compound; space group; case; functional; remark; energy of the lowest plasmon for the best-conducting or the mean polarisation [eV]
Ba5CaP3; P31m; -; r2SCAN, for the best-conducting or the mean polarisation; -; 0.98
MnNi6Ge; Fm-3m; -; r2SCAN, for the best-conducting or the mean polarisation; above a zero of ε1 at 0.46 eV that is too damped to count; 14.01
Ta5GaSn2; I4/mcm; -; r2SCAN, for the best-conducting or the mean polarisation; above a zero of ε1 at 0.99 eV that is too damped to count; 19.50
G-phase Hf6Co16Ge7; -; -; r2SCAN, for the best-conducting or the mean polarisation; above a zero of ε1 at 0.17 eV that is too damped to count; 19.07
Sc2S; Pnma; wavelength: 633, thickness: 10; r2SCAN, for the best-conducting or the mean polarisation; above a zero of ε1 at 2.63 eV that is too damped to count; 17.53
LiZrSe2; I41/amd; wavelength: 555, thickness: 200; PBEsol, for the best-conducting or the mean polarisation; -; 1.48
Nd2RhAg; P21/m; wavelength: 300, thickness: 10; r2SCAN, for the best-conducting or the mean polarisation; above a zero of ε1 at 1.68 eV that is too damped to count; 11.64